{"compound": "A15 Mo3Al", "system": "tin-on-aluminum substitution, 1 out of 8", "method": "r2SCAN-L", "remark": "doubtful: it includes the strain energy of another functional's geometry", "ΔE_sub [eV]": 1.3}
{"compound": "eulytite (Bi4Si3O12)", "system": "mercury-on-bismuth substitution, 1 out of 8", "method": "r2SCAN", "ΔE_sub [eV]": 4.6}
{"compound": "ordered Hg0.5Zn0.5S0.75Te0.25", "space_group": "Pm, #6", "system": "aluminum-on-zinc substitution (site 2 of 4), 1 out of 8", "method": "HSE06", "remark": "doubtful: it includes the strain energy of another functional's geometry", "ΔE_sub [eV]": 0.2}
{"compound": "ScZn3InO6", "space_group": "R3m", "system": "Au substituting for Zn (site 3 of 3), 1 in 9", "method": "PBEsol", "ΔE_sub [eV]": 4.4}
{"compound": "ordered PbS0.25Se0.75", "space_group": "Imm2, #44", "system": "gallium-on-lead substitution (site 2 of 3), 1 out of 16", "method": "HSE06", "remark": "doubtful: it includes the strain energy of another functional's geometry", "ΔE_sub [eV]": 1.0}
{"compound": "C2 La1 Li1 N4", "space_group": "P21/m, #11", "system": "cadmium-on-lithium substitution, 1 out of 4", "method": "r2SCAN", "ΔE_sub [eV]": 4.3}
{"compound": "Au3 Ba1 Ge1", "space_group": "C2/m, #12", "system": "silver-on-gold substitution (4-fold site), 1 out of 18", "method": "PBEsol", "ΔE_sub [eV]": 0.3}
{"compound": "Li2NiCuO4", "space_group": "P2/m", "system": "Ag substituting for Ni, 1 in 4", "method": "r2SCAN", "ΔE_sub [eV]": 3.8}
{"compound": "A15 Cr3Rh", "space_group": "Pm-3n, #223", "system": "iron-on-rhodium substitution, 1 out of 8", "method": "MACE-MPA-0 (machine-learned potential)", "ΔE_sub [eV]": 0.6}
{"compound": "Hf2ZrNb2S10", "space_group": "P3m1", "system": "Bi substituting for Nb (site 1 of 2), 1 in 6", "method": "rMS-RPBEl", "remark": "doubtful: it includes the strain energy of another functional's geometry", "ΔE_sub [eV]": 2.6}
{"compound": "Co1 Si4", "space_group": "P3121, #152", "system": "tin-on-silicon substitution (site 2 of 3), 1 out of 24", "method": "optPBE-vdW", "remark": "doubtful: it includes the strain energy of another functional's geometry", "ΔE_sub [eV]": 0.7}
{"compound": "ordered Hg0.2Zn0.8Te", "space_group": "I-4m2, #119", "system": "sulfur-on-tellurium substitution (site 1 of 3), 1 out of 25", "method": "PBEsol", "ΔE_sub [eV]": -0.5}